Computed values

Pt2AgIn2 (space group P4/mbm) by r²SCAN → modulus of rigidity 34.1 GPa, modulus of elasticity in tension 94.4 GPa, lateral contraction ratio ν 0.38, density 13 g/cc, bulk modulus −V(∂P/∂V) 134 GPa, universal anisotropy index A^U 2.5
In$_2$Ti$_3$S$_8$ (space group C2/m) by r²SCAN → principal component of the electric field gradient at the indium site 5.57 ×10²¹ V/m², (V$_{xx}$ − V$_{yy}$)/V$_{zz}$ at the In site 0.20, modulus of the indium nuclear quadrupole coupling e²Qq/h 104 MHz, highest-frequency In NQR line 17.3 MHz